Computed values

1. lead silicide (Pb<sub>2</sub>Si<sub>3</sub>) (C2/m): DFT-r2SCAN D<sub>calc</sub> 6.124 g/cm^3, average nearest-neighbor distance 2.487 Å, lattice parameter along the a axis 21.75 Å, b lattice parameter 4.253 Å, c 6.075 Å, interaxial angle β in the conventional cell 105.7 degrees